Computed values

| Compound | Space group | System | Theory | Result |
|---|---|---|---|---|
| rhombohedral GeC | R-3m | +3% uniaxial strain along [1-100] | GFN1-xTB (tight binding) | mean electron mass 0.13 m_e |
| monoclinic Al2InRbTe5 | Cm | - | r²SCAN+rVV10 | net moment 0.00 μB/atom |
| rhombohedral Sc2O3 (11-20) | R3m | 10.2 Å film | PW91 | surface ionization energy 5.16 eV |
| tetragonal GaLiO2 | P4/mmm | - | GGA-PBE | net moment 0.00 μB/atom |
| Li2VSiO5 | P4/nmm | - | r²SCAN+U | density 3.21 g/cm³; energy above competing phases -5 meV/atom |
| cubic Zn2NiZr | F-43m | - | r²SCAN | density 7.93 g/cm³; energy above competing phases 49 meV/atom; cohesive energy 3.66 eV/atom; states at Fermi level 0.37 per eV per atom |
| Na2MgH4 | I4/mmm | - | the Bethe-Salpeter equation (on r²SCAN's bands) | height of the lowest singlet exciton above the lowest triplet 332.8 meV; binding energy of the lowest singlet exciton by the Bethe-Salpeter equation 0.970 eV; separation of the lowest singlet from the first that isn't dark 262 meV |
| trigonal RbAlS2O8 | P-3m1 | - | r²SCAN | density 2.93 g/cm³; energy above competing phases 34 meV/atom; cohesive energy 4.78 eV/atom |